Computed values

compound  symmetry  case  method  remark  result  lab value
intermetallic Ti3MoCo2  P4/mmm  -  r²SCAN  -  density of states within about 0.4 eV of the Fermi level 0.875 states/eV per atom; highest zone-centre vibration of the computed cell 321.7 cm⁻¹  -
chalcopyrite CuInTe2  -  -  HSE06+D3  -  energy of formation -0.33 eV per atom  formation enthalpy = -107.1 kJ/mol
La3Ag  P4/mmm  -  r²SCAN  -  reflectance (450 nm) 62 %; reflectance (550 nm) 68 %; reflectance (633 nm) 68 %; reflectance (650 nm) 68 %  -
K(110) on a baddeleyite-type ZrO2(−111) substrate  -  -  r2SCAN+rVV10  -  spacing 1.86 Å  -
SrCd2O3  Cmmm  -  r²SCAN  -  density 6.182 g/cm³; mean distance to the nearest neighbour 2.236 Å; lattice constant a 4.476 Å; lattice constant b 12.66 Å; lattice constant c 3.417 Å; mean distance from the Cd site to its 4 nearest neighbours 2.201 Å  -
AgCuGa2Te2Se2  C2  -  r2SCAN+SOC  The undoped crystal's own electrons and holes change the coefficient by 10 μV/K or more up to 10¹⁸ per cm³ at 600 K and up to 10¹⁹ at 900 K, and the second set's often at heavier doping and lower temperature too. Those values, of which some even have their sign reversed, hang on the gap, and on giving electrons and holes the same relaxation time. r2SCAN usually makes a gap too narrow. HSE06 gives these bands a gap of 1.07 eV  undoped Seebeck coefficient with scattering by density of states (300 K) -851 μV/K; undoped Seebeck coefficient with scattering by density of states (600 K) -420 μV/K; undoped Seebeck coefficient with scattering by density of states (900 K) -270 μV/K  -
magnesium aluminum neptunium oxide (MgAlNpO6)  P-31c  -  r²SCAN  -  distance to the next valence band 0.36 eV  -
strontium rhodium palladium germanide (SrRhPdGe2)  P4/nmm  -  r²SCAN  -  interband ε2 (3 eV) 7.1; interband ε2 (5 eV) 6.7  -
intermetallic RuPd4  I4/m  -  r²SCAN  -  log moment slope with log volume 2.72; hydrostatic bulk modulus 181 GPa  -
potassium tantalum niobium oxide (K2TaNb5O16)  P1  -  SevenNet-0 (machine-learned potential)  -  lowest optical phonon at the zone centre (negative if imaginary) 67.02 cm⁻¹  -
Mg3Mn3Se2Te4  P3m1  -  LDA  -  net moment 1.24 μB per atom  -
intermetallic CoAu2CuSn2  Immm  -1.5% uniaxial strain along [100]  PET-OMat-S (machine-learned potential)  not the ground state  lowest optical phonon at the zone centre (negative if imaginary) 49.07 cm⁻¹  -
barium iridium germanide (BaIrGe)  P213  -  r²SCAN  -  colour CIELAB (L*) 74; colour CIELAB (a*) -2; colour CIELAB (b*) 2; colour CIELAB (C*) 3  -
cesium manganese oxide (Cs2MnO4)  Cc  -  HSE  -  sizes of the largest moments within atomic spheres (Mn) 0.82 μB  -
intermetallic V2RhPd  P4/mmm  -  r²SCAN  -  nearest neighbours (V–Pd) 2.68 Å; nearest neighbours (V–Rh) 2.68 Å  -
intermetallic BaHg  Pm-3m  -  r²SCAN  -  mean Bader basin volume (Ba) 30.6 Å³; mean Bader basin volume (Hg) 41.7 Å³  -
mercury niobium oxide (HgNb2O6)  C2/m  (10-1)-oriented surface  r²SCAN  -  surface energy 0.59 J/m²  -
titanium selenide (Ti45Se16)  C2/m  -  r²SCAN  -  mean Bader basin volume (Ti) 14.3 Å³; mean Bader basin volume (Se) 22.5 Å³  -
F2O6P2Ti  P-3  at 300 K  r2SCAN+rVV10  -  lattice thermal conductivity (a) 4.9 W/(m K); lattice thermal conductivity (b) 4.9 W/(m K); lattice thermal conductivity (c) 1.2 W/(m K)  -
intermetallic In5Ga2  P-1  -  r²SCAN  -  width of hyperbolic range 0.00 eV; mean interband ε2 from 800 to 2500 nm 81  -
Cmcm TiSi2(010) on Pca21 ZrO2(100)  -  -  r2SCAN+rVV10 with HSE06 band edges  this method failed a lab check: a barrier's change between two metals on one substrate  electron barrier 0.87 eV; hole barrier 4.63 eV  -
Fm-3m PbS(111) grown on R-3m YOF(0001)  -  -  r2SCAN+rVV10 with HSE06 band edges  -  valence offset (film less substrate) 3.50 eV; conduction offset (film less substrate) -2.71 eV  -
Sn2Ge3Se4Te  Cm  -  HSE  -  shortest distance between two atoms 2.571 Å  -
CaGe3Ir6Si  P-6m2  -  r²SCAN  -  states at the Fermi level per eV per atom of its element (Ca 3d) 0.16; states at the Fermi level per eV per atom of its element (Ir 5d) 0.39; states at the Fermi level per eV per atom of its element (Ge 4s) 0.031; states at the Fermi level per eV per atom of its element (Ge 4p) 0.14; states at the Fermi level per eV per atom of its element (Si 3p) 0.10  -